Computed values

TlGdS2 in P63/mmc was studied in r2SCAN+rVV10, where its m$_{e}$* equals 0.63 m₀.
monoclinic Pd$_{5}$Ge$_{3}$ in #15 was studied in r2SCAN, where its mean net atomic charge of Pd from Bader analysis equals -0.25 e and its mean net atomic charge of Ge from Bader analysis equals 0.42 e.